[r2SCAN+U] FeZrP3O12 in Pna21: average volume per atom = 14.3 Å3/atom